DFT results

At the PBE, from the Fermi surface level, Y₅Ge₃ (P6₃/mcm) shows a mean plasma frequency of 1.63 eV. According to hybrid DFT (HSE06), HfBaCl₆ (P-31c) has a calculated least direct gap of 5.59 eV. At the DFT (r2SCAN) level, PbTlKBr₄ (Imma) shows a net moment of 0.0 μB/atom. At the hybrid DFT (HSE06) level, Sn₂SrGeSe₄ (Cmmm) shows a calculated band gap of 0.0 eV. At the DD-r2SCANH with spin-orbit coupling level, NaGeBr₃ (R3c) shows a calculated band gap of 4.0 eV. According to hybrid DFT (HSE06), HgCsCl₃ (Pmm2) has an energy of formation of -1.3 eV/atom. According to MS2, H₁₂CuSnN₂O₆ (P-1) has a hole mass (harmonic mean over directions) of 2.671 m_e and a largest spin moment on one atom of 0.688 μB. At the DFT (r2SCAN) level, Sc₈O₁₁ (P-1) shows a static permittivity of 17.